{"formula": "Hf2ZnCaN4", "sg": "Cmcm", "xc": "DFT-r2SCAN", "3d orbital population per Zn atom (occupied states)": 9.9, "occupied Zn 3d band centre relative to the VBM [eV]": -6.67, "5d orbital population per Hf atom (occupied states)": 2.1, "occupied Hf 5d band centre relative to the VBM [eV]": -3.45, "2p orbital population per N atom (occupied states)": 4.4, "occupied N 2p band centre relative to the VBM [eV]": -2.73}
{"formula": "Al3HfC2N2", "sg": "C2/m", "case": "constrained to the HfMo3C2N2 lattice", "xc": "DFT (LDA)", "density of states within about 0.2 eV of the Fermi energy [states/eV per atom]": 0.262}
{"formula": "Ca2Ir3O9", "sg": "Im-3", "xc": "DFT-r2SCAN", "N_3d(EF) of Ca in states/(eV·Ca atom)": 0.012, "N_5d(EF) of Ir in states/(eV·Ir atom)": 0.61, "N_2p(EF) of O in states/(eV·O atom)": 0.14}
{"formula": "Zn2AgBO4", "sg": "I-42m", "xc": "r2SCAN with spin–orbit coupling", "remark": "The undoped crystal's own electrons and holes change the coefficient by 10 μV/K or more up to 10¹⁹ per cm³ at 900 K, and the second set's often at heavier doping and lower temperature too. Those values hang on the gap, and on giving electrons and holes the same relaxation time. r2SCAN usually makes a gap too narrow. HSE06 gives these bands a gap of 2.09 eV", "intrinsic S at 600 K [uV/K]": -499, "intrinsic S at 900 K [uV/K]": -334}
{"formula": "C16H14ClNO3S", "sg": "P1", "xc": "r2SCAN+rVV10", "Vzz(N) [×10²¹ V/m²]": -7.61, "ηQ(N)": 0.09, "absolute value of the nuclear quadrupole coupling constant of nitrogen [MHz]": 3.76, "highest-frequency N NQR line [MHz]": 2.91, "Vzz(S) [×10²¹ V/m²]": 16.4, "ηQ(S)": 0.78}
{"formula": "Hg4PbF10", "sg": "I4/m", "xc": "DFT-r2SCAN", "volume [Å³ per atom]": 14.8}
{"formula": "MgHgZn2Te4", "sg": "I-4", "xc": "rev-vdW-DF2", "enthalpy of formation [eV/atom]": -0.43}
{"formula": "tetragonal La2Pd2O5(110) contacted by monoclinic Pd5B2(100)", "xc": "r2SCAN+rVV10 with HSE06 band edges", "remark": "this method failed a lab check: a barrier's change between two metals on one substrate", "φBn [eV]": 0.649, "φBp [eV]": 2.21}
{"formula": "ordered Mo0.5W0.5Se1.75S0.25", "sg": "Cm", "case": "under uniaxial strain of -1.5% in the [001] direction", "xc": "GFN1-xTB (tight binding)", "remark": "doubtful: it relaxed to a cell whose proportions differ from the given one's by over 8%", "strain energy [meV/atom]": 2.096, "uniaxial stress (tension positive) [GPa]": -2.385}
{"formula": "RhBiSe", "sg": "P213", "case": "n-type carriers", "xc": "r2SCAN with spin–orbit coupling", "remark": "The undoped crystal's own electrons and holes change the coefficient by 10 μV/K or more up to 10¹⁸ per cm³ at 300 K, up to 10²⁰ at 600 K and up to 10²⁰ at 900 K, and the second set's often at heavier doping and lower temperature too. Those values, of which some even have their sign reversed, hang on the gap, and on giving electrons and holes the same relaxation time. r2SCAN usually makes a gap too narrow. HSE06 gives these bands a gap of 0.54 eV", "highest power factor normalised by the relaxation time at room temperature [×10¹⁰ W/(m K² s)]": 23, "highest power factor normalised by the relaxation time at 600 K [×10¹⁰ W/(m K² s)]": 61, "highest power factor normalised by the relaxation time at 900 K [×10¹⁰ W/(m K² s)]": 91}
{"formula": "RbZn2HP2O8(010) surface", "sg": "P-1", "case": "H termination above ZnO2, from the bulk band edges", "xc": "DFT-r2SCAN", "VBM depth below vacuum [eV]": 6.52}
{"formula": "hexagonal GaS(0001) on tetragonal AuI(001)", "xc": "r2SCAN+rVV10", "ideal work of separation (W_sep) [J m⁻²]": 0.201, "minimum interfacial distance [angstrom]": 3.69, "interfacial dipole energy [eV]": 0.0551}
{"formula": "ordered LiTa0.5Nb0.5O3", "sg": "R3", "case": "n-type carriers", "xc": "HSE06 with spin–orbit coupling", "S at carrier concentration 1e+18 cm⁻³ and T = 300 K [uV/K]": -709, "S at carrier concentration 1e+19 cm⁻³ and T = 300 K [uV/K]": -511, "S at carrier concentration 1e+20 cm⁻³ and T = 300 K [uV/K]": -317, "S at carrier concentration 1e+21 cm⁻³ and T = 300 K [uV/K]": -145}
{"formula": "Al4CuRh2", "sg": "P4/mmm", "xc": "WC", "remark": "doubtful: it includes the strain energy of another functional's geometry", "enthalpy of formation [eV/atom]": -0.64}
{"formula": "BiBaK", "sg": "P63/mmc", "xc": "r2SCAN with spin–orbit coupling", "spin-orbit-induced spin splitting in the valence band [meV]": 0.00, "valence-band spin-splitting constant [eV Å]": 0.00, "spin splitting of the conduction band [meV]": 0.00, "spin-splitting coefficient αCB [eV Å]": 0.00}
{"formula": "WMo2", "sg": "P-3m1", "xc": "DFT-r2SCAN", "bare intraband plasma frequency ħω_p [eV]": 8.04, "lowest principal unscreened plasma frequency [eV]": 7.98, "lowest volume plasmon energy Ep [eV]": 10.97, "solar-weighted absorptance of an optically thick sample [%]": 35, "luminous transmittance T_lum for a 10 nm thin film [%]": 15, "spectral width of the hyperbolic regime [eV]": 0.00}
{"formula": "Au6La5Sr", "sg": "C2/m", "case": "Ag on the Au site (next to 6 Au, 6 La and 2 Sr), site fraction 1/18", "xc": "PET-MAD-S 1.6 (machine-learned potential)", "substitution energy [eV]": 1.11}
{"formula": "ZnAgAu2(10-10) surface", "sg": "R-3m", "case": "8.4 Å thick", "xc": "DFT-PBEsol", "remark": "doubtful: the cells may differ in a second way, such as a distortion that only some of them made, so their differences needn't come from the stated change", "density of states within about 0.2 eV of the Fermi energy [states/eV per atom]": 0.276}
{"formula": "RuCoLaO6", "sg": "P312", "xc": "r2SCAN+U", "4d orbital population per Ru atom (occupied states)": 5.4, "ruthenium 4d band centre (filled states only, Fermi level at zero) [eV]": -4.79, "2p orbital population per O atom (occupied states)": 4.8, "oxygen 2p band centre (filled states only, Fermi level at zero) [eV]": -3.38}
{"formula": "Na6Ge2S7", "sg": "C2/c", "xc": "DFT-r2SCAN", "mean net atomic charge of Na from Bader analysis [e]": 0.87, "mean net atomic charge of Ge from Bader analysis [e]": 1.43, "mean net atomic charge of S from Bader analysis [e]": -1.15}
{"formula": "ordered HfSb0.25As0.25P0.5", "sg": "P-6m2", "xc": "DFT-r2SCAN", "4s orbital population per As atom (occupied states)": 1.5, "arsenic 4s band centre (filled states only, Fermi level at zero) [eV]": -11.61, "4p orbital population per As atom (occupied states)": 3.8, "arsenic 4p band centre (filled states only, Fermi level at zero) [eV]": -3.59, "3p orbital population per P atom (occupied states)": 3.7, "phosphorus 3p band centre (filled states only, Fermi level at zero) [eV]": -4.60}
{"formula": "CoMgO3", "sg": "R-3", "xc": "PBEsol+DMFT", "highest long-lived on-site d-electron moment in the paramagnetic (PM) phase [Bohr magnetons]": 0.969, "instantaneous d-shell moment (maximum over sites) [Bohr magnetons]": 1.544}
{"formula": "ordered PbZr0.5Ti0.5O3", "sg": "I4mm", "xc": "DFT-r2SCAN", "energy separation between the two highest valence bands [eV]": 0.50}
{"formula": "Co15V2Zr2", "sg": "R-3m", "xc": "DFT-r2SCAN", "on-site magnetic moment m_Zr [Bohr magnetons]": -0.39, "on-site magnetic moment m_V [Bohr magnetons]": -0.46}